Computed values

| Compound | Space group | System | Method | Remark | Result |
|---|---|---|---|---|---|
| Y₂PdPt₃Al₄ | P4̄m2 | - | r2SCAN | - | interband ε2 (0.5 eV) 74; interband ε2 (0.75 eV) 56; interband ε2 (1 eV) 35; interband ε2 (1.25 eV) 25; interband ε2 (1.5 eV) 19; interband ε2 (2 eV) 13 |
| Mg3Sn2O7 | Cmc21 | - | r2SCAN | - | volume 11.0 Å³/atom |
| rock-salt tantalum carbide | Fm3̄m | (110) plane strained biaxially by +1.6%, remaining dimensions unchanged | rev-vdW-DF2 | - | density of states within about 0.2 eV of the Fermi level 0.323 states/eV per atom; mean Fermi velocity 9.324 10⁵ m/s; energy relative to the unstrained cell 13.38 meV/atom; mean in-plane stress, positive in tension 11.75 GPa |
| TaNb12Al3 | Pmmm | - | Ziman's formula (on r²SCAN's electron-phonon coupling, with PBEsol's spin-orbit correction) | - | rise of the phonon-limited resistivity with temperature at 300 K 0.358 % per K |
| Cs₂Li₄ReO₆ | P3̄m1 | - | TASK | - | magnetic moment 0.08 μB/atom |
| Cs₂Te₂ | Pbam | electrons in the conduction band | r²SCAN + SOC | The undoped crystal's own electrons and holes change the coefficient by 10 μV/K or more up to 10¹⁸ per cm³ at 900 K, and the second set's often at heavier doping and lower temperature too. Those values hang on the gap, and on giving electrons and holes the same relaxation time. r2SCAN usually makes a gap too narrow. HSE06 gives these bands a gap of 1.74 eV | Seebeck coefficient at 300 K (doping 1e+18 per cm³) -602 μV/K; Seebeck coefficient at 300 K (doping 1e+19 per cm³) -405 μV/K; Seebeck coefficient at 300 K (doping 1e+20 per cm³) -216 μV/K; Seebeck coefficient at 300 K (doping 1e+21 per cm³) -66 μV/K |
| Pmmn Cu₃Al(001)/P6₃/mmc Ru(101̄1) interface | - | - | r²SCAN+rVV10 | - | work of separation 4.31 J/m²; shortest distance across 2.45 Å; contact potential -0.702 eV |
| Na₃AlAs₂ | Ibam | at T = 300 K | r2SCAN | - | median free path (heat carriers) 5.4 nm; median speed (heat carriers) 2.0 km/s; median lifetime (heat carriers) 3.1 ps |
| InSnSb | P3m1 | - | r2SCAN | only rough, in a semimetal | ratio of the second-greatest to the greatest of the three principal plasma energies 1 |
| Ba₂SnTe₃ | C2/c | - | r²SCAN+rVV10 | - | electron effective mass 0.32 m_e |
| YMg₄Ni | Pmma | - | r2SCAN | - | unscreened plasma energy of free electrons 3.81 eV; least unscreened plasma energy over polarisations 2.58 eV; lowest plasmon 11.40 eV; plasmonic quality −ε1/ε2 at 633 nm 0.53; sunlight absorbed by an opaque piece 32 %; daylight through a 10 nm film 24 % |
| ordered Cs₀.₇₅Rb₀.₂₅I | Cmmm | - | PET-OMat-S (machine-learned potential) | - | lowest optical phonon at the zone centre (negative if imaginary) 20.04 cm⁻¹ |
| monoclinic UFeGe | P21/m | - | r2SCAN | - | largest spin moment within a sphere 2.29 μB |
| rock-salt potassium hydride | - | Va_{K} defect, in equilibrium with the competing phases the host would decompose into | r²SCAN with HSE06 band edges | further charges may be stable | formation energy with Fermi level in mid gap 1.99 eV |
| Zr₂PtAl₃ | R3̄m | - | r2SCAN | - | interband ε2 (3 eV) 12; interband ε2 (5 eV) 13 |
| CaMg₂Pd₃ | P4/mmm | - | r2SCAN | - | mean Bader charge (Ca) 1.30 e; mean Bader charge (Mg) 1.58 e; mean Bader charge (Pd) -1.49 e |